Computed values

We ran DFT-HSE06 on C on O's site next to F on O's site in monoclinic ZrO2 (P21/c) and found that its total magnetization for charge state q = +5 is 0 μ_B and its total magnetization for charge state q = -1 is 0 μ_B.